Simulation summary

When NiV<sub>2</sub>F<sub>12</sub> (P-1, No. 2) is calculated with r²SCAN+U+rVV10, the effective mass of electrons in the layer plane is 24 m_e, the density-of-states mass of conduction electrons is 18 m_e, the N<sub>C</sub> (300 K) is 1.9e+21 per cm³, the energy offset of the next same-spin conduction band is 0.00 eV, the energy separation to the opposite-spin conduction band minimum is 0.03 eV and the hole effective mass is 14 m_e.
When CuBe<sub>2</sub>GaSe<sub>4</sub> (I-42m, No. 121) is calculated with r²SCAN, the shortest Be–Se bond length is 2.26 Å, the shortest Cu–Se bond length is 2.38 Å and the shortest Ga–Se bond length is 2.41 Å.
We ran r²SCAN+rVV10 on KGaI<sub>4</sub> (P2<sub>1</sub>/c, No. 14) and found that its energy above the convex hull is 0.0 meV per atom, its energy of cohesion is 2.61 eV/atom, its ρ is 4.08 g/cc and its E<sub>form</sub> (SOC) is -0.965 eV/atom.
We ran r²SCAN on the (1 1 1) surface of LaMgZn<sub>2</sub> (Fm-3m, No. 225) (outermost layer half a layer of Zn, subsurface Mg) and found that its work function is 3.42 eV.
When ilmenite (FeTiO<sub>3</sub>) (on the r2SCAN+U structure) is calculated with mTASK, the calculated direct band gap is 1.03 eV.
When Ag<sub>2</sub>ScAsSe<sub>4</sub> (Imma, No. 74) is calculated with r²SCAN, the single-crystal elastic constant C44 is 24.1 GPa, the single-crystal elastic constant C55 is 23.8 GPa and the single-crystal elastic constant C66 is 30.7 GPa.
When V<sub>2</sub>O<sub>2</sub>BrCl (Pmm2, No. 25) is calculated with r²SCAN+U+rVV10, the strain ε of the layer when freed from the bulk is 0.0 %, the centre-to-centre layer separation in the crystal is 8.17 Å and the shortest interatomic distance between layers is 3.76 Å.
We ran GGA-PBEsol on CsScGeBr<sub>6</sub> (P312, No. 149) and found that its lowest zone-centre optic mode frequency (negative when imaginary) is 22.04 cm^-1, its mean high-frequency relative permittivity is 3.679, its isotropically averaged refractive index n(λ → ∞) is 1.918 and its birefringence (n<sub>e</sub> − n<sub>o</sub>) is -0.307.
When Li4TlF7 (F-43m) is calculated with r²SCAN, the one-dimensional rms displacement of Li atoms at 0 K is 0.082 Å, the one-dimensional rms displacement of Tl atoms at 0 K is 0.035 Å and the one-dimensional rms displacement of F atoms at 0 K is 0.070 Å.
We ran r²SCAN on Y<sub>3</sub>Sc<sub>2</sub>S<sub>7</sub> (Cm, No. 8) and found that its average Bader volume per Y atom is 14.5 Å^3, its average Bader volume per Sc atom is 10.4 Å^3 and its average Bader volume per S atom is 27.3 Å^3.
We ran r²SCAN on Eu2OsH6 (Fm-3m) and found that its calculated energy band gap is 0.31 eV.
We ran r²SCAN+rVV10 on Cs3As9P2 (Pbcn) and found that its V/N is 34.2 Å^3/atom.